Calculated properties

PBEsol, quasi-harmonic to first order, at constant pressure, with the electrons' part, if any predicts that sphalerite ZnSe has a constant-pressure heat capacity at 300 K calculated with PBEsol of 47.6 J/(mol K). In the lab, ZnSe (F-43m) shows a heat capacity of 49 J/(mol K) (polycrystal, CVD).
DFT-PBEsol gives rock-salt SrS (Fm-3m) (at 3 GPa) a mean linear expansion coefficient α at 300 K of 10.39 ppm/K, a thermodynamic Grüneisen parameter γ_th at 300 K of 1.341, a Cp (300 K) of 47.44 J/(mol K) and a S at 298.15 K of 64.60 J/(mol K). In the lab, SrS (Fm-3m) at ambient pressure shows a heat capacity of 49 J/(mol K). In the lab, SrS (cubic, Fm-3m) at ambient pressure shows a standard entropy of 68.2 J/(mol K) (298 K). In the lab, SrS (rock salt, Fm-3m) at ambient pressure shows a linear thermal expansion coefficient of 14 10⁻⁶/K (298 K).